{"formula": "zinc blende Ge0.5Si0.5", "case": "phosphorus at an interstitial site", "xc": "r2SCAN with HSE06 band edges", "emission FWHM at 300 K for hole capture in charge state -1 [eV]": 0.19}